{"formula": "MgCu6Ge2", "sg": "P4/mmm", "xc": "r²SCAN", "volume-specific absorption cross-section σ_abs/V of a small sphere in H₂O (400–700 nm) [μm²/μm³]": 17, "volume-specific absorption cross-section σ_abs/V of a small sphere in H₂O (700–1350 nm) [μm²/μm³]": 4.9}